DFT results

At the DFT-r2SCAN level, Cs2HgO2 (space group I4/mmm, No. 139) shows a total magnetic moment per atom of 0.00 μ_B/atom. At the DFT-r2SCAN level, Li3ZrB4H (space group P-6m2) shows a total magnetic moment per atom of 0.00 μ_B/atom.